With DFT-PBEsol, we obtain for Fe₁₃Ir₃ (P4/mmm) a unit-cell volume (16 atoms) of 191.0 Å³.

Calculations on SrMgFe2 (P4/nmm) with DFT-r2SCAN yield a volume of the unit cell of 1160 Å³ and a number of atoms in the cell of 48.

With DFT-PBEsol, we obtain for L10 IrNb a volume of the conventional unit cell of 31.11 Å³, a number of atoms in the cell of 2 and a volume per atom of 15.56 Å³.

Calculations on Ir₈Pt (I4/mmm) with DFT-PBEsol yield a unit cell volume of 254.9 Å³, a number of formula units Z of 2 and a volume per atom of 14.16 Å³.

With PBE+U, we obtain for Ba₅Fe₄CO₁₃ (Pm) a unit cell volume (Z = 1) of 336.9 Å³ and a volume per atom of 14.65 Å³.

Calculations on Ti₃Co₂Si₃ (Cmcm) with DFT-HSE06 yield a volume of the unit cell (Z = 4) of 423.4 Å³.

With r2SCAN+U, we obtain for cobalt pyrovanadate (Co₂V₂O₇) (C2/c) a volume of the unit cell of 590.9 Å³, a number of formula units Z of 4 and a volume per atom of 13.43 Å³.

With DFT-r2SCAN, we obtain for Sr₃Pt₃Bi₄ (I-43d) a volume of the unit cell (40 atoms) of 1113 Å³ and a volume per atom of 27.83 Å³.

With r2SCAN+U, we obtain for Cu₄GeO₆ (C222) a unit cell volume (22 atoms) of 248.6 Å³ and a volume per atom of 11.30 Å³.

Calculations on Sr3Al3Si2NbO14 (P321) with CHGNet 0.3.0+D3(BJ) (machine-learned potential) yield a cell volume (23 atoms) of 295.8 Å³ and a volume per atom of 12.86 Å³.

With DFT-HSE06, we obtain for SiAsTe₃ (R-3) a cell volume V (hexagonal axes) of 1055 Å³ and a number of atoms in the cell of 30.

With PET-MAD-S 1.6 (machine-learned potential), we obtain for Ga₂BC₂ (I4/mmm) a cell volume of 107.8 Å³, a number of formula units Z of 2 and a volume per atom of 10.78 Å³.